DFT results

Cd4BeSe5 (I-4) by r²SCAN+rVV10 and r²SCAN => Fröhlich α (electrons) 0.441, electron polaron stabilization energy 12 meV, electron-polaron mass m_pol 0.14 m₀, dimensionless Fröhlich hole–phonon coupling constant 1.02, h⁺ polaron binding energy 28 meV